With HSE06 hybrid DFT, we obtain for Pt₂AgAuGa₄ (space group No. 6) (+2% biaxial strain in the (010) plane, other dimensions held) a density of states within about 0.2 eV of the Fermi level of 0.218 states/eV per atom and a mean in-plane stress, positive in tension of 4.757 GPa.
With revTPSS, we obtain for hcp Hf (space group P63/mmc) a density of states within about 0.2 eV of the Fermi level of 0.790 states/eV per atom.
Calculations on CmO2 (space group Fm-3m) with r2SCAN meta-GGA (remark: doubtful) yield a density of states within about 0.2 eV of the Fermi level of 0.597 states/eV per atom, a mean Fermi velocity of 2.022 10⁵ m/s and a spin polarisation near the Fermi level of 100 %.
With r2SCAN meta-GGA, we obtain for BaIrNiCu (space group No. 160) (+1.6% biaxial strain in the (0001) plane, other dimensions held) a density of states within about 0.2 eV of the Fermi level of 0.591 states/eV per atom, a mean Fermi velocity of 2.779 10⁵ m/s, an energy relative to the unstrained cell of 9.977 meV/atom and a mean in-plane stress, positive in tension of 4.581 GPa.
With vdW-DF3-opt1, we obtain for TaW₂Ge₆ (space group No. 21) a density of states within about 0.2 eV of the Fermi level of 0.378 states/eV per atom.
Calculations on Nb₃Co₃Cu₄ (space group No. 156) with optPBE-vdW yield a density of states within about 0.2 eV of the Fermi level of 0.903 states/eV per atom, a spin polarisation near the Fermi level of -40.47 % and a largest spin moment on one atom of 1.610 μB.
Calculations on PuOs₂Ge₂ (space group No. 139) with optB86b-vdW yield a density of states within about 0.2 eV of the Fermi level of 1.807 states/eV per atom, a spin polarisation near the Fermi level of 69.47 % and a largest spin moment on one atom of 5.048 μB.
With vdW-DF-cx, we obtain for Ga₂AlN₂P (space group No. 156) a density of states within about 0.2 eV of the Fermi level of 0.092 states/eV per atom.
With r²SCAN+D3(BJ)-ATM, we obtain for Nb₅Al (space group No. 65) a density of states within about 0.2 eV of the Fermi level of 0.845 states/eV per atom.
With HISS+SOC, we obtain for Ta3Ru4Cu (space group Pmmm) (+3% uniaxial strain along [001]) a density of states within about 0.2 eV of the Fermi level of 0.087 states/eV per atom, an energy relative to the unstrained cell of 13.19 meV/atom and a uniaxial stress, positive in tension of 9.491 GPa.
Calculations on NbMoSi2C4 (space group P3m1) with r2SCAN meta-GGA yield a density of states within about 0.2 eV of the Fermi level of 0.443 states/eV per atom, a shear modulus (Hill average) of 88.77 GPa, a Young's modulus (Hill average) of 233.4 GPa, an elastic constant C11 of 367.8 GPa, an elastic constant C12 of 130.8 GPa and an elastic constant C13 of 125.6 GPa.
Calculations on the (001) facet of Mg₃WN₃ (space group No. 63) (11.1 Å film) with BLYP yield a density of states within about 0.2 eV of the Fermi level of 0.201 states/eV per atom.
Calculations on the (110) facet of Co₃Zn (space group No. 123) (3.6 Å film) with HSE06 hybrid DFT (remark: doubtful: the cells may be in different spin or electronic states, so their differences needn't come from the stated change) yield a density of states within about 0.2 eV of the Fermi level of 0.214 states/eV per atom, a spin polarisation near the Fermi level of 43.75 % and a largest spin moment on one atom of 2.211 μB.
With rMS-RPBEl, we obtain for TaPd (space group No. 51) a density of states within about 0.2 eV of the Fermi level of 0.943 states/eV per atom and a mean Fermi velocity of 3.648 10⁵ m/s.
With DFT (PBEsol), we obtain for cobalt(II) telluride (CoTe) (space group No. 194) (on the lattice of CrTe) a density of states within about 0.2 eV of the Fermi level of 1.173 states/eV per atom, a mean Fermi velocity of 2.636 10⁵ m/s, a spin polarisation near the Fermi level of -38.45 % and a largest spin moment on one atom of 0.884 μB.
Calculations on PbAgBi (space group No. 186) (on the lattice of CdAgBi) with SCAN yield a density of states within about 0.2 eV of the Fermi level of 0.320 states/eV per atom.